As2 Cd2 I1 P1 (space group C2/c); r2SCAN+rVV10; Cd 4d PDOS per atom integrated over occupied states 10; band center ε_4d − E_VBM of occupied Cd states -8.58 eV; As 4s PDOS per atom integrated over occupied states 1.7; band center ε_4s − E_VBM of occupied As states -10.63 eV; As 4p PDOS per atom integrated over occupied states 3.7; P 3p PDOS per atom integrated over occupied states 3.8
Fe1 S1 Te1 (space group Pmn21); DFT (r2SCAN); Fe 3d PDOS per atom integrated over occupied states 7.0; band center ε_3d − E_VBM of occupied Fe states -1.46 eV; Te 5s PDOS per atom integrated over occupied states 1.8; band center ε_5s − E_VBM of occupied Te states -12.12 eV; Te 5p PDOS per atom integrated over occupied states 3.9; band center ε_5p − E_VBM of occupied Te states -4.19 eV
strontium calcium tantalum oxide (Sr2CaTaO6) (space group C2/m); DFT (r2SCAN); Ta 5d PDOS per atom integrated over occupied states 2.3; DOS-weighted average of E − E_F over occupied Ta 5d states -3.13 eV; O 2p PDOS per atom integrated over occupied states 5.1; DOS-weighted average of E − E_F over occupied O 2p states -1.62 eV
erbium titanium germanide (ErTiGe) (space group P4/nmm); DFT (r2SCAN); Er 5d PDOS per atom integrated over occupied states 2.1; DOS-weighted average of E − E_F over occupied Er 5d states -1.99 eV; Ti 3d PDOS per atom integrated over occupied states 2.9; DOS-weighted average of E − E_F over occupied Ti 3d states -1.38 eV; Ge 4s PDOS per atom integrated over occupied states 1.3; DOS-weighted average of E − E_F over occupied Ge 4s states -8.71 eV
La2Rh2Ir3B4 (space group Fmmm); DFT (r2SCAN); La 5d PDOS per atom integrated over occupied states 2.0; DOS-weighted average of E − E_F over occupied La 5d states -3.56 eV; La 4f PDOS per atom integrated over occupied states 0.2; DOS-weighted average of E − E_F over occupied La 4f states -2.60 eV; Rh 4d PDOS per atom integrated over occupied states 8.1; DOS-weighted average of E − E_F over occupied Rh 4d states -4.12 eV
LaRuPd2Ga4 (space group R-3m); DFT (r2SCAN); La 5d PDOS per atom integrated over occupied states 2.1; DOS-weighted average of E − E_F over occupied La 5d states -1.99 eV; La 4f PDOS per atom integrated over occupied states 0.1; DOS-weighted average of E − E_F over occupied La 4f states -1.34 eV; Ru 4d PDOS per atom integrated over occupied states 7.6; DOS-weighted average of E − E_F over occupied Ru 4d states -2.37 eV
Zr2TiCo3 (space group Imma); DFT (r2SCAN); Zr 4d PDOS per atom integrated over occupied states 3.2; DOS-weighted average of E − E_F over occupied Zr 4d states -2.49 eV; Ti 3d PDOS per atom integrated over occupied states 2.9; DOS-weighted average of E − E_F over occupied Ti 3d states -2.15 eV; Co 3d PDOS per atom integrated over occupied states 7.8; DOS-weighted average of E − E_F over occupied Co 3d states -2.51 eV
iridium indium sulfide (IrIn4S2) (space group C2/m); r2SCAN+rVV10; Ir 5d PDOS per atom integrated over occupied states 8.2; DOS-weighted average of E − E_F over occupied Ir 5d states -2.28 eV; In 5s PDOS per atom integrated over occupied states 1.2; DOS-weighted average of E − E_F over occupied In 5s states -5.19 eV; In 5p PDOS per atom integrated over occupied states 1.6; S 3p PDOS per atom integrated over occupied states 4.6
Au1 F6 O3 Ru2 (space group Cm); DFT (r2SCAN); F 2p PDOS per atom integrated over occupied states 5.5; band center ε_2p − E_VBM of occupied F states -4.25 eV
cesium actinium protactinium sulfide (Cs2Ac2PaS6) (space group C2/m); r2SCAN+rVV10; Cs 5p PDOS per atom integrated over occupied states 6.0; band center ε_5p − E_VBM of occupied Cs states -9.67 eV; Ac 6d PDOS per atom integrated over occupied states 1.7; Ac 5f PDOS per atom integrated over occupied states 0.4; band center ε_5f − E_VBM of occupied Ac states -3.05 eV; Pa 6d PDOS per atom integrated over occupied states 2.3
intermetallic Co3NiRh4 (space group I4/mmm); DFT (r2SCAN); Co 3d PDOS per atom integrated over occupied states 7.6; DOS-weighted average of E − E_F over occupied Co 3d states -3.01 eV; Ni 3d PDOS per atom integrated over occupied states 8.7; DOS-weighted average of E − E_F over occupied Ni 3d states -2.08 eV; Rh 4d PDOS per atom integrated over occupied states 8.3; DOS-weighted average of E − E_F over occupied Rh 4d states -2.94 eV
AgZnGa2 (space group Pmna); DFT (r2SCAN); Ag 4d PDOS per atom integrated over occupied states 9.8; DOS-weighted average of E − E_F over occupied Ag 4d states -5.50 eV; Zn 3d PDOS per atom integrated over occupied states 10; DOS-weighted average of E − E_F over occupied Zn 3d states -7.84 eV; Ga 4s PDOS per atom integrated over occupied states 1.3; DOS-weighted average of E − E_F over occupied Ga 4s states -6.17 eV
Ni3Fe4(PO4)6 (space group P-1); r2SCAN+U; Ni 3d PDOS per atom integrated over occupied states 8.2; band center ε_3d − E_VBM of occupied Ni states -2.48 eV; Fe 3d PDOS per atom integrated over occupied states 5.6; band center ε_3d − E_VBM of occupied Fe states -5.84 eV; P 3p PDOS per atom integrated over occupied states 1.0; band center ε_3p − E_VBM of occupied P states -5.31 eV
Zr3Rh2AuZn3 (space group P-62m); DFT (r2SCAN); Zr 4d PDOS per atom integrated over occupied states 3.2; DOS-weighted average of E − E_F over occupied Zr 4d states -2.29 eV; Rh 4d PDOS per atom integrated over occupied states 8.4; DOS-weighted average of E − E_F over occupied Rh 4d states -2.95 eV; Au 5d PDOS per atom integrated over occupied states 9.7; DOS-weighted average of E − E_F over occupied Au 5d states -5.33 eV
LaFeCoB2 (space group I-4m2); DFT (r2SCAN); Co 3d PDOS per atom integrated over occupied states 7.8; DOS-weighted average of E − E_F over occupied Co 3d states -2.09 eV; B 2p PDOS per atom integrated over occupied states 2.5; DOS-weighted average of E − E_F over occupied B 2p states -3.06 eV
Y2Pd4Ga3Al (space group P-4m2); DFT (r2SCAN); Ga 4p PDOS per atom integrated over occupied states 2.3; DOS-weighted average of E − E_F over occupied Ga 4p states -2.98 eV; Al 3p PDOS per atom integrated over occupied states 2.1; DOS-weighted average of E − E_F over occupied Al 3p states -3.29 eV
intermetallic Sc4RhInGa2 (space group R-3m); DFT (r2SCAN); Sc 3d PDOS per atom integrated over occupied states 1.9; DOS-weighted average of E − E_F over occupied Sc 3d states -2.13 eV; Rh 4d PDOS per atom integrated over occupied states 8.4; DOS-weighted average of E − E_F over occupied Rh 4d states -2.80 eV; In 5s PDOS per atom integrated over occupied states 1.2; DOS-weighted average of E − E_F over occupied In 5s states -6.29 eV
Ba2Y3Si2O8F5 (space group Pba2); DFT (r2SCAN); O 2p PDOS per atom integrated over occupied states 5.1; band center ε_2p − E_VBM of occupied O states -1.95 eV; F 2p PDOS per atom integrated over occupied states 5.6; band center ε_2p − E_VBM of occupied F states -3.31 eV
ScNiAl (space group Pnma); DFT (r2SCAN); Sc 3d PDOS per atom integrated over occupied states 1.9; DOS-weighted average of E − E_F over occupied Sc 3d states -2.10 eV; Ni 3d PDOS per atom integrated over occupied states 8.9; DOS-weighted average of E − E_F over occupied Ni 3d states -2.28 eV; Al 3p PDOS per atom integrated over occupied states 2.6; DOS-weighted average of E − E_F over occupied Al 3p states -3.00 eV
HfTiNiRh (space group F-43m); DFT (r2SCAN); Hf 5d PDOS per atom integrated over occupied states 3.0; DOS-weighted average of E − E_F over occupied Hf 5d states -3.09 eV; Ti 3d PDOS per atom integrated over occupied states 2.8; DOS-weighted average of E − E_F over occupied Ti 3d states -2.32 eV; Ni 3d PDOS per atom integrated over occupied states 8.8; DOS-weighted average of E − E_F over occupied Ni 3d states -2.26 eV
lanthanum uranium selenide (La2USe5) (space group Pnma); r2SCAN+rVV10; La 5d PDOS per atom integrated over occupied states 1.8; La 4f PDOS per atom integrated over occupied states 0.2; band center ε_4f − E_VBM of occupied La states -2.10 eV; U 6d PDOS per atom integrated over occupied states 2.4; U 5f PDOS per atom integrated over occupied states 2.9; band center ε_5f − E_VBM of occupied U states -0.89 eV
C10H10Fe2O6Se2Sn (space group P-1); r2SCAN+rVV10; Fe 3d PDOS per atom integrated over occupied states 6.9; band center ε_3d − E_VBM of occupied Fe states -1.77 eV; Sn 5s PDOS per atom integrated over occupied states 1.0; band center ε_5s − E_VBM of occupied Sn states -6.86 eV; Sn 5p PDOS per atom integrated over occupied states 1.7; band center ε_5p − E_VBM of occupied Sn states -2.52 eV
Y2RhSbO7 (space group Imma); DFT (r2SCAN); Sb 5p PDOS per atom integrated over occupied states 1.1; band center ε_5p − E_VBM of occupied Sb states -7.10 eV; O 2p PDOS per atom integrated over occupied states 5.0; band center ε_2p − E_VBM of occupied O states -4.67 eV
RbCaZnCl5 (space group C2/c); r2SCAN+rVV10; Rb 4p PDOS per atom integrated over occupied states 6.0; band center ε_4p − E_VBM of occupied Rb states -8.12 eV; Zn 3d PDOS per atom integrated over occupied states 10; band center ε_3d − E_VBM of occupied Zn states -4.65 eV; Cl 3p PDOS per atom integrated over occupied states 5.7; band center ε_3p − E_VBM of occupied Cl states -1.00 eV